First-principles data

formula; space group; functional; result
CsCl-type SrTe; Pm-3m; r²SCAN+rVV10; "unit cell volume 66.56 Å³; number of formula units Z 1; volume per atom 33.28 Å³"
Ga2 Nb1 O8 P1; P-4; DFT-HSE06; "unit cell volume 226.6 Å³; number of formula units Z 1"
Sn2Ge3SiN8; Cm; DFT-PBEsol; cell volume (28 atoms) 301.3 Å³
Cd1 Pb4 S3 Se2; R3m; DFT-PBEsol; "unit-cell volume (hexagonal axes) 763.4 Å³; number of formula units Z 3"
C5 Hf4 Th1; R-3m; DFT-r2SCAN; "volume of the unit cell (hexagonal axes) 409.8 Å³; number of atoms in the cell 30; volume per atom 13.66 Å³"
cubic PbTiO₃; Pm-3m; PW91; unit-cell volume (Z = 1) 62.60 Å³
Ge5 Sn3; P-43m; DFT-PBEsol; "volume of the unit cell 216.9 Å³; number of formula units Z 1"
Co1 Fe1 Ge2 Sc1; I-4m2; DFT (LDA); "volume of the conventional unit cell 141.0 Å³; number of atoms in the cell 10"